Calculated properties

| formula | symmetry | method | remark | Pugh ratio (K/G) | speed of longitudinal sound waves [km/s] | transverse speed of sound [km/s] | mean sound speed [km/s] | Debye temperature [K] | κ_min [W/(m K)] |
|---|---|---|---|---|---|---|---|---|---|
| BaLaCuTe3 | Cmcm | r2SCAN+rVV10 | - | 2.88 | 3.02 | 1.47 | 1.65 | 153 | 0.32 |
| Y3Zn8Ga3 | Immm | DFT (r2SCAN) | metallic, and in good metals electrons carry most of the heat | 1.50 | 4.87 | 2.89 | 3.20 | 365 | 0.87 |
| Zn2GeSiAs4 | I-42m | DFT (r2SCAN) | - | 1.62 | 5.16 | 3.00 | 3.33 | 354 | 0.79 |
| ScNbCr4 | F-43m | DFT (r2SCAN) | metallic, and in good metals electrons carry most of the heat | 0.93 | 4.64 | 3.08 | 3.37 | 407 | 0.99 |